First-principles data

Formula & Symmetry & Method & Result \\
\hline
Ir$_6$LiAl$_5$ & Cmmm, no. 65 & r2SCAN meta-GGA & volume of the unit cell (24 atoms) 316.1 Å³; volume per atom 13.17 Å³ \\
Zr$_8$ZnCd$_3$O$_2$ & P1, no. 1 & r2SCAN meta-GGA & unit cell volume 265.5 Å³; number of atoms in the cell 14; volume per atom 18.96 Å³ \\
cubic GeTe & Fm-3m & SevenNet-l3i5 (machine-learned potential) & cell volume V (Z = 4) 217.3 Å³ \\
La$_{12}$PdAuIn$_4$ & P$\bar{6}$2m, no. 189 & HSE06 hybrid DFT & unit cell volume 582.7 Å³; number of formula units Z 1; volume per atom 32.37 Å³ \\
PuSi2 & I41/amd & r2SCAN meta-GGA & volume of the conventional unit cell 226.8 Å³; number of atoms in the cell 12 \\
Y$_2$Sc$_2$Se$_3$S & Pm, no. 6 & DFT-LDA & unit cell volume 162.4 Å³; number of formula units Z 1 \\
SiS$_2$ & Pna2$_1$, no. 33 & r2SCAN+rVV10 & volume of the conventional unit cell 257.8 Å³; number of atoms in the cell 12 \\
Hf$_3$Zr$_2$Al$_2$Si$_2$ & P2$_1$/c, no. 14 & r2SCAN meta-GGA & cell volume V (18 atoms) 342.2 Å³; volume per atom 19.01 Å³ \\